Calculated properties

1. LiPtGa2 (space group Fm-3m): vdW-DF2 cell volume V 271.8 Å³, number of atoms in the cell 16
2. tetragonal As2Cu3Ni (space group P-4m2): WC volume of the unit cell 81.32 Å³, number of atoms in the cell 6
3. rhombohedral Al2CoNi (space group R3m): PBE conventional cell volume (hexagonal axes) 156.3 Å³, number of formula units Z 3
4. KBF4 (space group I-42m): PBE cell volume (Z = 2) 199.4 Å³, volume per atom 16.62 Å³